r2SCAN predicts that Ga2SeTe2 (Imm2, No. 44) (at 8 GPa) has a first-shell Te bond distance (max.) of 2.591 Å and a volumetric strain of -16.55 %.